DFT results

## MoB2S4 in P3m1
r2SCAN+rVV10 results
total spin moment: 0.00 μB/formula unit

## PtRhFe in I4mm
WC results
remark: not the ground state
net moment per formula unit: 2.90 μB

## CrSr2F6 in P42/mnm
r2SCAN+U results
magnetic moment per formula unit: 4.00 μB

## TaNb2MoCo8 in P3m1
PBEsol results
remark: another spin order may be lower
net magnetic moment: 2.14 μB/formula unit

## TcCr2NiO6 in R3
r2SCAN+U results
total magnetic moment: 0.00 μB per formula unit

## rock-salt LaS in Fm-3m
r2SCAN results
M_tot per f.u.: 0.00 μ_B

## Ru2TbB2 in I4/mmm
HSE06 results
remark: another spin order may be lower
magnetic moment: 6.09 μB per formula unit

## GaIrSr in Imma
r2SCAN results
net magnetic moment: 0.00 μB per formula unit

## cubic Laves phase Al2La in Fd-3m
r2SCAN+rVV10 results
net moment per formula unit: 0.00 μB

## Cd2MgO3 in P-3m1
HSE06 results
magnetic moment: 0.00 μB per formula unit

## VFe2SbO6 in P1
r2SCAN+U results
total spin moment per formula unit: 6.0 μB

## SrNiBO4 in Ccc2
PBE+U results
total magnetic moment: 0.00 μB/formula unit

## Ni2CaLiAs2 in P-3m1
r2SCAN results
net magnetic moment: 0.00 μB/formula unit

## BeMn2Si3 in P4/mmm
r2SCAN results
remark: the magnetic order is undecided
magnetic moment: 0.03 μB per formula unit

## AlY3Se6 in Cmc21
r2SCAN+rVV10 results
total spin moment per formula unit: 0.00 μB

## TcMo3Sc17O36 in P1
r2SCAN results
remark: the magnetic order is undecided
total spin moment per formula unit: 0.00 μB

## AuIrF8 in C2
PBE results
total spin moment per formula unit: 2.0 μB

## RuAsTe in P21/c
r2SCAN+rVV10 results
total magnetic moment: 0.00 μB per formula unit

## YCrV2O6 in C2/c
PBE results
net magnetic moment: 0.00 μB per formula unit

## NpRb3O5 in P4/mmm
r2SCAN results
total spin moment: 0.00 μB per formula unit

## Sr5Pt2Ag2Sb4Cl2 in R-3m
r2SCAN results
total spin moment: 0.00 μB/formula unit

## Cu3TaPo4 in P-43m
r2SCAN results
total spin moment: 0.00 μB per formula unit

## Mn2As in P4/nmm
PBEsol results
remark: other calculations of this phase find no net moment
net moment per formula unit: 4.88 μB

## VHf2Te6 in C2/m
HSE06+D3(BJ) results
remark: other calculations of this phase find no net moment
net moment per formula unit: 1.81 μB

## HfCoF6 in Fm-3m
r2SCAN results
remark: other calculations of this phase find no net moment
total magnetic moment: 3.00 μB per formula unit

## FeAl in Pm-3m
RPBE results
remark: in its own antiferromagnetic order
magnetic moment per formula unit: 0.00 μB

## Sn2Ir2Si in P63/mmc
r2SCAN results
M_tot per f.u.: 0.00 μ_B

## CuTlF6 in R-3
r2SCAN results
magnetic moment per formula unit: 0.00 μB

## K2MgH4 in I4/mmm
r2SCAN results
magnetic moment: 0.00 μB/formula unit

## EuAl4 in I4/mmm
r2SCAN results
remark: the magnetic order is undecided
M_tot per f.u.: 7.02 μ_B

## CsSc4Se6 in P2/m
PBEsol results
total spin moment per formula unit: 0.00 μB

## SnZnAg2Te4 in I-4
r2SCAN+rVV10 results
total spin moment: 0.00 μB/formula unit